{"compound": "MnPt2Al", "space_group": "Cmmm, orthorhombic", "system": "under biaxial strain of +3% in the (010) plane", "method": "DFT-PBEsol", "remark": "not the ground state; doubtful", "magnetocrystalline anisotropy K per atom (K > 0 for an easy axis) [meV atom⁻¹]": -0.275, "magneto-crystalline anisotropy energy (MAE) per volume (positive values favour an easy axis) [MJ/m³]": -3.040}